Computed values

Q: What does r2SCAN+U give for Cs2Co2O5 (Cmcm)?
A: The mass per unit volume is 3.87 g/cm^3 and the E<sub>hull</sub> (compound itself excluded from the hull) is 103 meV atom⁻¹.

Q: What does r2SCAN+rVV10 give for Cs2TlSbI6 (R-3)?
A: The mass per unit volume is 4.76 g/cm^3, the E<sub>hull</sub> (compound itself excluded from the hull) is 33 meV atom⁻¹ and the cohesion energy is 2.56 eV per atom.

Task: estimate the r²SCAN result for ordered Zr<sub>2.5</sub>Ti<sub>0.5</sub>O (Pmm2).
Answer: mass per unit volume 6.53 g/cm^3, E<sub>hull</sub> (compound itself excluded from the hull) 23 meV atom⁻¹, cohesion energy 6.36 eV per atom and DOS at E<sub>F</sub> 0.47 per eV per atom

Q: What does r2SCAN+rVV10 give for BaAgBi (P63/mmc)?
A: The mass per unit volume is 7.69 g/cm^3, the E<sub>hull</sub> (compound itself excluded from the hull) is -53 meV atom⁻¹, the cohesion energy is 3.44 eV per atom and the DOS at E<sub>F</sub> is 0.00 per eV per atom.

Q: What does r2SCAN+rVV10 give for KSnBr<sub>3</sub> (R-3)?
A: The mass per unit volume is 3.48 g/cm^3 and the cohesion energy is 3.03 eV per atom.

Task: estimate the r²SCAN result for V6Ge2Si (P-62m).
Answer: mass per unit volume 6.31 g/cm^3, cohesion energy 4.89 eV per atom and DOS at E<sub>F</sub> 0.68 per eV per atom

Task: estimate the GGA-PBE result for LaSCl (Pnma).
Answer: mass per unit volume 4.72 g/cm^3 and cohesion energy 5.18 eV per atom
As measured, LaSCl (orthorhombic, α-CeSI type, Pbca) has a density of 4.16 g/cm³ (X-ray density, X-ray powder diffraction).

Task: estimate the r²SCAN result for TiIrSi (Pnma).
Answer: mass per unit volume 10.27 g/cm^3, cohesion energy 6.56 eV per atom and DOS at E<sub>F</sub> 0.75 per eV per atom

Task: estimate the r2SCAN+D4 result for As<sub>4</sub>Se<sub>3</sub> (Pnma).
Answer: mass per unit volume 4.26 g/cm^3 and E<sub>hull</sub> (compound itself excluded from the hull) 23 meV atom⁻¹

Task: estimate the r2SCAN+U result for Mn<sub>5</sub>O<sub>8</sub> (R-3m).
Answer: mass per unit volume 4.70 g/cm^3
Experiment gives Mn5O8 (monoclinic, C2/m) a density of 4.85 g/cm³ (293 K).

Q: What does r²SCAN give for Heusler ScPd<sub>2</sub>In (Fm-3m)?
A: The mass per unit volume is 8.88 g/cm^3, the cohesion energy is 4.54 eV per atom and the DOS at E<sub>F</sub> is 0.48 per eV per atom.

Task: estimate the r²SCAN result for ScAu4Sn4 (P3m1).
Answer: mass per unit volume 10.54 g/cm^3, E<sub>hull</sub> (compound itself excluded from the hull) 89 meV atom⁻¹, cohesion energy 3.70 eV per atom and DOS at E<sub>F</sub> 0.32 per eV per atom

Task: estimate the r2SCAN+U+rVV10 result for Fe<sub>5</sub>O<sub>3</sub>Cl<sub>9</sub> (Amm2).
Answer: mass per unit volume 3.18 g/cm^3 and E<sub>hull</sub> (compound itself excluded from the hull) 69 meV atom⁻¹

Q: What does GGA-PBE give for Zr<sub>2</sub>SF (P6<sub>3</sub>/mmc)?
A: The mass per unit volume is 5.90 g/cm^3, the E<sub>hull</sub> (compound itself excluded from the hull) is 485 meV atom⁻¹, the cohesion energy is 5.67 eV per atom and the DOS at E<sub>F</sub> is 0.58 per eV per atom.

Task: estimate the r²SCAN result for Ag6In2H (Fm-3m).
Answer: mass per unit volume 9.69 g/cm^3, cohesion energy 2.65 eV per atom and DOS at E<sub>F</sub> 0.266 per eV per atom

Q: What does r²SCAN give for BiSb<sub>2</sub>Te (P-3m1)?
A: The mass per unit volume is 7.32 g/cm^3, the E<sub>hull</sub> (compound itself excluded from the hull) is 105 meV atom⁻¹, the cohesion energy is 2.42 eV per atom and the DOS at E<sub>F</sub> is 0.50 per eV per atom.

Q: What does r²SCAN give for TiRbF₄ (No. 74)?
A: The mass per unit volume is 3.25 g/cm^3, the E<sub>hull</sub> (compound itself excluded from the hull) is 48 meV atom⁻¹ and the cohesion energy is 4.96 eV per atom.

Task: estimate the GGA-PBE result for MnCoSn (P6<sub>3</sub>/mmc).
Answer: mass per unit volume 8.69 g/cm^3, E<sub>hull</sub> (compound itself excluded from the hull) 118 meV atom⁻¹, cohesion energy 3.97 eV per atom and DOS at E<sub>F</sub> 0.93 per eV per atom
Experiment gives MnCoSn (P63/mmc) a density of 9.17 g/cm³ (Ni2In type, 295 K, X-ray density, X-ray powder diffraction).

Q: What does r2SCAN+rVV10 give for Ba2PBr (R-3m)?
A: The mass per unit volume is 4.34 g/cm^3 and the cohesion energy is 4.22 eV per atom.
Experimentally, it has a density of 4.33 g/cm³ (anti-α-NaFeO2 type).

Q: What does r2SCAN+rVV10 give for KBe13 (Fm-3c)?
A: The mass per unit volume is 1.83 g/cm^3, the E<sub>hull</sub> (compound itself excluded from the hull) is 116 meV atom⁻¹, the cohesion energy is 3.56 eV per atom and the DOS at E<sub>F</sub> is 0.13 per eV per atom.

Task: estimate the r²SCAN result for CoPd4P (Cmcm).
Answer: mass per unit volume 10.03 g/cm^3, cohesion energy 4.29 eV per atom and DOS at E<sub>F</sub> 0.439 per eV per atom

Q: What does r²SCAN give for Ho<sub>3</sub>Mg<sub>3</sub>RhGa<sub>2</sub>H (Amm2)?
A: The mass per unit volume is 6.90 g/cm^3 and the DOS at E<sub>F</sub> is 0.456 per eV per atom.

Task: estimate the GGA-PBE result for InLiO (P4/mmm).
Answer: mass per unit volume 5.510 g/cm^3, ⟨d<sub>NN</sub>⟩ 2.182 Å, a-axis lattice constant 3.029 Å, c 4.525 Å and average nearest-neighbor distance at the 2-coordinate Li site 2.142 Å

Task: estimate the r2SCAN+rVV10 result for tetradymite-type Hf<sub>2</sub>PTe<sub>2</sub>.
Answer: mass per unit volume 8.64 g/cm^3, E<sub>hull</sub> (compound itself excluded from the hull) -7 meV atom⁻¹, cohesion energy 5.56 eV per atom and DOS at E<sub>F</sub> 0.29 per eV per atom